Computed values

Calculations on rock-salt sodium bromide (NaBr) with PBE yield a mean linear thermal expansion coefficient at 300 K of 44.81 10⁻⁶/K, a mean Grüneisen parameter at 300 K of 1.778, a heat capacity at constant pressure at 300 K of 52.24 J/(mol K) and an entropy at 298.15 K of 89.12 J/(mol K). In the lab, it shows a linear thermal expansion coefficient of 42 10⁻⁶/K (300 K), a Grüneisen parameter of 1.65 (NaCl structure, from thermal data), a heat capacity of 51.4 J/(mol K) (298 K) and a standard entropy of 20.1 cal/(mol K) (298 K, heat capacity integration).
With PBEsol, we obtain for Ga₂PSb (space group P3m1) a lowest optical phonon at the zone centre (negative if imaginary) of 47.68 cm⁻¹, a mean linear thermal expansion coefficient at 300 K of 6.275 10⁻⁶/K, a thermal expansion coefficient across the c axis at 300 K of 6.329 10⁻⁶/K, a thermal expansion coefficient along the c axis at 300 K of 6.167 10⁻⁶/K, a mean Grüneisen parameter at 300 K of 0.746 and a heat capacity at constant pressure at 300 K of 92.80 J/(mol K).
Calculations on Hf2Si (space group I4/mcm) with PET-OMAD-S (machine-learned potential) yield an entropy at 298.15 K of 100.83 J/(mol K).
With PBE, we obtain for barium hexaboride (BaB₆) (space group Pm3̄m) a lowest optical phonon at the zone centre (negative if imaginary) of 180.8 cm⁻¹, a mean linear thermal expansion coefficient at 300 K of 4.830 10⁻⁶/K, a mean Grüneisen parameter at 300 K of 1.024, a heat capacity at constant pressure at 300 K of 97.44 J/(mol K) and an entropy at 298.15 K of 81.27 J/(mol K). Measurements on it find a linear thermal expansion coefficient of 6.8 10⁻⁶/K (CaB6 type, mean value) and a standard entropy of 24.52 cal/(mol K) (298 K).
With PBEsol, we obtain for rutile germanium oxide (GeO2) (P = 8 GPa) a lowest optical phonon at the zone centre (negative if imaginary) of 136.3 cm⁻¹, a mean linear thermal expansion coefficient at 300 K of 4.069 10⁻⁶/K, a thermal expansion coefficient across the c axis at 300 K of 4.669 10⁻⁶/K, a thermal expansion coefficient along the c axis at 300 K of 2.868 10⁻⁶/K, a mean Grüneisen parameter at 300 K of 1.060 and a heat capacity at constant pressure at 300 K of 50.88 J/(mol K). As measured, GeO2 (rutile, P42/mnm) at ambient pressure has a Grüneisen parameter of 1.166 (293 K, thermal, from Hill average bulk modulus, ultrasonic pulse). As measured, GeO2 (tetragonal, P42/mnm) at ambient pressure has a linear thermal expansion coefficient of 4.51 10⁻⁶/K (300 K, directional average), a linear thermal expansion coefficient of 7.01 10⁻⁶/K (in the basal plane, 300 K), a linear thermal expansion coefficient of 1.61 10⁻⁶/K (along c, 300 K) and a heat capacity of 50.166 J/(mol K) (298 K).
Calculations on half-Heusler HfCoSb (element: Sb) with r2SCAN, harmonic yield a ratio of the lowest phonon gap's upper edge to its lower (1 if there is no gap) by r2SCAN of 1.04, a zero-point energy by r2SCAN of 32.3 meV per atom, a vibrational entropy at 298 K by r2SCAN of 95.7 J/(mol K), a harmonic heat capacity at 298 K by r2SCAN of 70.2 J/(mol K), a mean frequency of Sb's vibrations by r2SCAN of 163 cm⁻¹ and a root-mean-square displacement of Sb along one axis at 298 K by r2SCAN of 0.06 Å.
Calculations on D022 titanium trialuminide (TiAl3) with PBEsol yield a lowest optical phonon at the zone centre (negative if imaginary) of 202.5 cm⁻¹, a mean linear thermal expansion coefficient at 300 K of 10.67 10⁻⁶/K, a thermal expansion coefficient across the c axis at 300 K of 10.76 10⁻⁶/K, a thermal expansion coefficient along the c axis at 300 K of 10.49 10⁻⁶/K, a mean Grüneisen parameter at 300 K of 1.509 and a heat capacity at constant pressure at 300 K of 89.92 J/(mol K). When it is measured, the linear thermal expansion coefficient is 10.65 10⁻⁶/K (293 to 1143 K), the linear thermal expansion coefficient is 14 10⁻⁶/K, the linear thermal expansion coefficient is 13.5 10⁻⁶/K and the heat capacity is 98.38 J/(mol K) (298 K).
With a learned potential, harmonic, on a structure that the potential relaxed and DFT didn't, we obtain for CsMgScTe₃ (space group Cmcm) (element: Cs) a ratio of the lowest phonon gap's upper edge to its lower (1 if there is no gap) by a learned potential of 1.06, a zero-point energy by a learned potential of 23.4 meV per atom, a vibrational entropy at 298 K by a learned potential of 258.6 J/(mol K), a mean frequency of Cs's vibrations by a learned potential of 54 cm⁻¹ and a root-mean-square displacement of Cs along one axis at 298 K by a learned potential of 0.158 Å.
With PET-MAD, quasi-harmonic to first order, at constant pressure (on a structure that the potential relaxed and DFT didn't), we obtain for thorium orthosilicate (ThSiO₄) (space group I4₁/amd) a heat capacity at constant pressure at 300 K by a learned potential of 106.8 J/(mol K).
Calculations on GaPH2Br2 (space group Imm2) with a learned potential, harmonic, at constant volume, on a structure that the potential relaxed and DFT didn't yield a harmonic heat capacity at 298 K by a learned potential of 108.6 J/(mol K).
Calculations on BeTaSi (space group P6₃/mmc) with PBEsol yield a lowest optical phonon at the zone centre (negative if imaginary) of 112.9 cm⁻¹, a mean linear thermal expansion coefficient at 300 K of 7.899 10⁻⁶/K, a mean Grüneisen parameter at 300 K of 1.758, a heat capacity at constant pressure at 300 K of 59.43 J/(mol K) and an entropy at 298.15 K of 65.40 J/(mol K).
With PBEsol, harmonic, we obtain for SrCdBiH (space group R3̄m) (element: Sr) a ratio of the lowest phonon gap's upper edge to its lower (1 if there is no gap) by PBEsol of 3.03, a zero-point energy by PBEsol of 49.6 meV per atom, a vibrational entropy at 298 K by PBEsol of 154.8 J/(mol K), a mean frequency of Sr's vibrations by PBEsol of 86 cm⁻¹, a mean force constant of Sr by PBEsol of 44 N/m and a root-mean-square displacement of Sr along one axis at 0 K by PBEsol of 0.0523 Å.
Calculations on Li₈Te₃S (space group Pm3̄m) with PET-OMAD-S (machine-learned potential) yield a mean linear thermal expansion coefficient at 300 K of 25.98 10⁻⁶/K, a mean Grüneisen parameter at 300 K of 1.202, a heat capacity at constant pressure at 300 K of 274.2 J/(mol K) and an entropy at 298.15 K of 339.1 J/(mol K).
Calculations on rock-salt HfN (space group Fm-3m) with PBEsol yield a mean linear thermal expansion coefficient at 300 K of 6.104 10⁻⁶/K, a mean Grüneisen parameter at 300 K of 1.847, a heat capacity at constant pressure at 300 K of 40.08 J/(mol K) and an entropy at 298.15 K of 44.22 J/(mol K). Measurements on it find a linear thermal expansion coefficient of 6.9 10⁻⁶/K (293 to 1373 K, porosity 3.1%), a heat capacity of 40.4 J/(mol K) and a standard entropy of 45.66 J/(mol K) (298 K).
Calculations on AlRh(BO₃)₂ (space group R3̄) (element: Al) with r2SCAN, harmonic, at constant volume yield a harmonic heat capacity at 298 K by r2SCAN of 142 J/(mol K).
With r2SCAN, harmonic, at constant volume, we obtain for calcium titanium oxide (CaTiO₃) (space group R3c) a harmonic heat capacity at 298 K by r2SCAN of 96.5 J/(mol K). When CaTiO3 (α) is measured, the heat capacity is 97.65 J/(mol K) (298 K).
With PBEsol, we obtain for Na₂HgO₂ (space group I4/mmm) an entropy at 298.15 K of 146.60 J/(mol K).
With PET-MAD, harmonic, at constant volume, on a structure that the potential relaxed and DFT didn't, we obtain for PbTaO₄ (space group C2/c) a harmonic heat capacity at 298 K by a learned potential of 118.2 J/(mol K).
Calculations on gallium(III) phosphide (GaP) with PBEsol yield a mean linear thermal expansion coefficient at 300 K of 4.889 10⁻⁶/K, a mean Grüneisen parameter at 300 K of 0.693, a heat capacity at constant pressure at 300 K of 43.74 J/(mol K) and an entropy at 298.15 K of 52.56 J/(mol K). Experiment gives it a linear thermal expansion coefficient of 5.3 10⁻⁶/K (cubic), a Grüneisen parameter of 0.76 (high-temperature value, thermal expansion), a heat capacity of 43.2 J/(mol K) (300 K) and a standard entropy of 52.33 J/(mol K) (298 K).
Calculations on purple plague (AuAl2) (space group Fm-3m) with PBEsol, quasi-harmonic to first order, at constant pressure, with the electrons' part, if any yield a heat capacity at constant pressure at 300 K by PBEsol of 70.2 J/(mol K).
With a learned potential, quasi-harmonic to first order, at constant pressure, on a structure that the potential relaxed and DFT didn't, we obtain for KSi₂N₃ (space group Cmc2₁) a heat capacity at constant pressure at 300 K by a learned potential of 93.0 J/(mol K).
Calculations on La3Ge2Cl (space group Immm) with r2SCAN, harmonic yield a vibrational entropy at 298 K by r2SCAN of 241.8 J/(mol K), a lowest phonon among the waves that double the cell (negative if imaginary) by r2SCAN of 45 cm⁻¹, a highest phonon at Γ without the LO shift by r2SCAN of 165 cm⁻¹, a mean phonon frequency by r2SCAN of 120 cm⁻¹, a zero-point energy by r2SCAN of 22.3 meV per atom and a most imaginary phonon (negative, or 0 if there is none) by r2SCAN of 0 cm⁻¹.
With r2SCAN, quasi-harmonic to first order, at constant pressure, with the electrons' part, if any, we obtain for ThOsBN (space group P4/nmm) a heat capacity at constant pressure at 300 K by r2SCAN of 82.4 J/(mol K).
With PBEsol, we obtain for Ru₃Pd (space group Pm3̄m) a mean linear thermal expansion coefficient at 300 K of 8.317 10⁻⁶/K, a mean Grüneisen parameter at 300 K of 2.599, a heat capacity at constant pressure at 300 K of 99.40 J/(mol K) and an entropy at 298.15 K of 127.76 J/(mol K).